compound  symmetry  method  unit cell volume (Z = 1) [Å³]  volume per atom [Å³]
orthorhombic NaLaZr2O6  Pmm2  PBEsol  139.1  13.91